Calculated properties

Formula & Space group & Theory & B$_0$ [GPa] \\
\hline
Ca$_3$MoO$_6$ & P2$_1$/c & r²SCAN & 130 \\
Sr3Sb2O & Cmcm & r2SCAN+rVV10 & 42 \\
iodine trifluoride (IF$_3$) & Pnma & r2SCAN+rVV10 & 24 \\
AcHgTl & P6$_3$mc & GGA-PBEsol & 55 \\
GaB$_2$P$_2$Sb & P3m1 & PET-MAD-S 1.6 (machine-learned potential) & 108 \\
Cs2YbBrCl3 & Cmcm & MACE-MPA-0 (machine-learned potential) & 16 \\
CaVSi$_2$O$_7$ & C2 & r2SCAN+U & 160 \\
Fe$_2$Co$_3$ & C2/m & r²SCAN & 198 \\